First-principles data

| formula | space group | case | functional | result |
|---|---|---|---|---|
| Bi₂STeI₂ | Pm | two-dimensional structure, number of layers: 2 | rVV10 | energy of cleavage 0.32 J/m² |
| Sr2Ir3ZnGe4 | P-4m2 | - | r2SCAN meta-GGA | unscreened free-carrier plasma energy ħω_p 4.13 eV; lowest of the three principal unscreened plasma energies 2.53 eV; energy of the lowest plasmon mode 15.43 eV; plasmonic figure of merit −ε′/ε″ at 633 nm 0.67; solar-weighted absorptance of an optically thick sample 37 %; visible transmittance T_vis at a film thickness of 10 nm 36 % |
| HgAg₂GeTe₄ | I4̄ | neutral V_Te center | r2SCAN meta-GGA | vacancy-induced change in total magnetic moment 0.00 Bohr magnetons |
| NaCl (100)/DyCl₃ (001) interface | - | - | r2SCAN+rVV10 | W_sep 0.143 J/m²; shortest interfacial contact distance 3.13 Å; interface dipole potential step ΔV 0.0364 eV |